CeHgN2 (R-3m) by r2SCAN → ρ 8.35 g cm⁻³, energy above the convex hull of competing phases 230 meV atom⁻¹, cohesive energy 4.20 eV per atom
CoPdSi4 (R-3m), -1% [0001] uniaxial strain by PBEsol → calculated bandgap 0.00 eV
InF3 (R-3c) by PBE → calculated minimum direct band gap 4.011 eV [expt.: band gap 8.2 eV]
In2TeSe (R3m), 2D form, 2-layer-thick film by r2SCAN+D4 → energy of cleavage 0.21 J m-2
GeSi3O8 (Cmmm) by HSE06 → calculated largest E_g near the Fermi energy 5.589 eV, calculated electronic gap between occupied and empty levels 5.589 eV
MnV4O5 (Cm) by r2SCAN+U → largest atomic magnetic moment 4.01 μB, μ_0M_s 0.00 T, spin polarization ratio at the Fermi energy (absolute value) 0.0 %
CuIr3 (Pm-3m) by PET-MAD-S 1.6 (machine-learned potential) → enthalpy of formation 0.23 eV per atom
BaRhCd2F (I4/mmm) by r2SCAN → ρ 6.78 g cm⁻³, energy above the convex hull of competing phases 141 meV atom⁻¹, cohesive energy 3.42 eV per atom, density of states at the Fermi energy 0.46 per eV per atom